{"formula": "cubic Al₃BP₄", "sg": "P-43m", "xc": "DFT-PBE", "mixing enthalpy with respect to F-43m BP and F-43m AlP [meV per atom]": 164.6}